- In2MoO4(TeO3)2 (space group P21/c): r2SCAN+rVV10 mean Bader basin volume (In) 11.7 Å³, mean Bader basin volume (Mo) 9.9 Å³, mean Bader basin volume (Te) 15.7 Å³, mean Bader basin volume (O) 13.6 Å³
- CuSb2Zn (space group P-3m1): r2SCAN meta-GGA mean Bader basin volume (Cu) 14.0 Å³, mean Bader basin volume (Zn) 14.8 Å³, mean Bader basin volume (Sb) 27.1 Å³
- Ga2NiSr (space group Cmcm): r2SCAN meta-GGA mean Bader basin volume (Sr) 19.8 Å³, mean Bader basin volume (Ni) 17.1 Å³, mean Bader basin volume (Ga) 21.7 Å³
- NiSnTeO6 (space group P-31c): r2SCAN+U mean Bader basin volume (Ni) 9.7 Å³, mean Bader basin volume (Sn) 9.9 Å³, mean Bader basin volume (Te) 8.5 Å³, mean Bader basin volume (O) 12.5 Å³
- AgInSc (space group P-62m): r2SCAN meta-GGA mean Bader basin volume (Sc) 12.6 Å³, mean Bader basin volume (Ag) 24.7 Å³, mean Bader basin volume (In) 24.5 Å³
- wurtzite gallium mononitride: r2SCAN meta-GGA mean Bader basin volume (Ga) 9.2 Å³, mean Bader basin volume (N) 13.5 Å³
- As3PSc8Te4 (space group R-3m): r2SCAN meta-GGA mean Bader basin volume (Sc) 11.7 Å³, mean Bader basin volume (As) 31.0 Å³, mean Bader basin volume (P) 29.5 Å³, mean Bader basin volume (Te) 36.7 Å³
- BaNiS2 (space group P4/nmm): r2SCAN meta-GGA mean Bader basin volume (Ba) 25.6 Å³, mean Bader basin volume (Ni) 11.4 Å³, mean Bader basin volume (S) 26.3 Å³
- B7Co4Ta3 (space group Cmcm): r2SCAN meta-GGA mean Bader basin volume (Ta) 11.3 Å³, mean Bader basin volume (Co) 9.8 Å³, mean Bader basin volume (B) 7.8 Å³
- (C4H8O2S2)(C4H6O4) (space group P-1): r2SCAN+rVV10 mean Bader basin volume (C) 7.9 Å³, mean Bader basin volume (H) 5.0 Å³, mean Bader basin volume (O) 16.5 Å³, mean Bader basin volume (S) 15.5 Å³
- MgRuSc (space group Cmcm): r2SCAN meta-GGA mean Bader basin volume (Sc) 11.2 Å³, mean Bader basin volume (Mg) 7.5 Å³, mean Bader basin volume (Ru) 34.2 Å³
- Al4KNa3O16Si4 (space group P6_3): r2SCAN meta-GGA mean Bader basin volume (K) 19.3 Å³, mean Bader basin volume (Na) 9.2 Å³, mean Bader basin volume (Al) 3.5 Å³, mean Bader basin volume (Si) 2.7 Å³, mean Bader basin volume (O) 18.0 Å³
- V2Co2Ir2ZnAl (space group P-4m2): r2SCAN meta-GGA mean Bader basin volume (V) 9.1 Å³, mean Bader basin volume (Co) 12.4 Å³, mean Bader basin volume (Ir) 22.2 Å³, mean Bader basin volume (Zn) 10.7 Å³, mean Bader basin volume (Al) 4.8 Å³
- YCoZn (space group C2/m): r2SCAN meta-GGA mean Bader basin volume (Y) 15.9 Å³, mean Bader basin volume (Co) 19.2 Å³, mean Bader basin volume (Zn) 18.9 Å³
- BaSrPdAu (space group Amm2): r2SCAN meta-GGA mean Bader basin volume (Ba) 28.8 Å³, mean Bader basin volume (Sr) 21.9 Å³, mean Bader basin volume (Pd) 34.8 Å³, mean Bader basin volume (Au) 35.7 Å³
- CuLa2P3Pd4 (space group P-4m2): r2SCAN meta-GGA mean Bader basin volume (La) 20.5 Å³, mean Bader basin volume (Pd) 17.8 Å³, mean Bader basin volume (Cu) 13.2 Å³, mean Bader basin volume (P) 17.8 Å³
- I6PbPt (space group C2/m): r2SCAN+rVV10 mean Bader basin volume (Pb) 28.5 Å³, mean Bader basin volume (Pt) 18.6 Å³, mean Bader basin volume (I) 45.5 Å³
- AuBPd3 (space group C2/m): r2SCAN meta-GGA mean Bader basin volume (Pd) 15.2 Å³, mean Bader basin volume (Au) 18.8 Å³, mean Bader basin volume (B) 6.8 Å³
- GeMgRb2Te4 (space group I-42m): r2SCAN+rVV10 mean Bader basin volume (Rb) 27.1 Å³, mean Bader basin volume (Mg) 7.8 Å³, mean Bader basin volume (Ge) 19.9 Å³, mean Bader basin volume (Te) 48.8 Å³
- Bi3PdSr2 (space group Pmm2): r2SCAN+rVV10 mean Bader basin volume (Sr) 21.7 Å³, mean Bader basin volume (Pd) 28.9 Å³, mean Bader basin volume (Bi) 40.9 Å³
- ScTi2Te4 (space group C2/m): r2SCAN+rVV10 mean Bader basin volume (Sc) 11.7 Å³, mean Bader basin volume (Ti) 12.1 Å³, mean Bader basin volume (Te) 36.8 Å³
- F6MoRb2 (space group P-3m1): r2SCAN+U mean Bader basin volume (Rb) 24.3 Å³, mean Bader basin volume (Mo) 10.2 Å³, mean Bader basin volume (F) 15.1 Å³
- Li4NiWO6 (space group C2): r2SCAN+U mean Bader basin volume (Li) 2.9 Å³, mean Bader basin volume (Ni) 8.5 Å³, mean Bader basin volume (W) 8.3 Å³, mean Bader basin volume (O) 13.1 Å³
- AgCuIn2 (space group Amm2): r2SCAN meta-GGA mean Bader basin volume (Cu) 16.0 Å³, mean Bader basin volume (Ag) 19.7 Å³, mean Bader basin volume (In) 20.7 Å³